Calculated properties

Q: What does r2SCAN+rVV10+SOC give for an As atom occupying a Si lattice site (As_Si) in Pt3Si (Pnma) (1 out of 8)?
A: The DOS near E_F (about ±0.4 eV) is 0.321 states/eV per atom.

Q: What does r2SCAN+SOC give for a neutral Ga vacancy (4-fold site) in Ba3Ga5 (P63/mmc) (32-atom cell)?
A: The DOS near E_F (about ±0.4 eV) is 0.426 states/eV per atom.

Task: estimate the HSEsol result for W2AlC (Cm).
Answer: DOS near E_F (about ±0.4 eV) 0.509 states/eV per atom

Q: What does HISS give for Co21Ga2B6 (Fm-3m) (remark: doubtful: the cells may be in different spin or electronic states, so their differences needn't come from the stated change)?
A: The DOS near E_F (about ±0.4 eV) is 0.295 states/eV per atom, the spin polarization ratio near the Fermi energy is -19.82 % and the largest local magnetic moment (spin contribution) is 2.345 μB.